Within r2SCAN meta-GGA, aphthitalite (K3Na(SO4)2) is found to have a strongest infrared line of 1087 cm-1, a strongest infrared line's intensity of 2850 km/mol, a total infrared intensity of 5765 km/mol and a highest polar longitudinal frequency of 1245 cm-1. Mg1 Mn4 O8 in Pc, no. 7 was studied in r2SCAN+U and HSE06, where its strongest infrared line equals 479 cm-1, its strongest infrared line's intensity equals 1391 km/mol, its total infrared intensity equals 10334 km/mol and its highest polar longitudinal frequency equals 725 cm-1. Within r2SCAN meta-GGA, Li2 O1 in P4_2/mnm, no. 136 is found to have a strongest infrared line of 567 cm-1, a strongest infrared line's intensity of 447 km/mol, a total infrared intensity of 1350 km/mol and a highest polar longitudinal frequency of 780 cm-1. Within r2SCAN+rVV10 and r2SCAN, Bi1 Se2 in C2/m, no. 12 is found to have a strongest infrared line of 60 cm-1, a strongest infrared line's intensity of 478 km/mol, a total infrared intensity of 870 km/mol and a highest polar longitudinal frequency of 199 cm-1.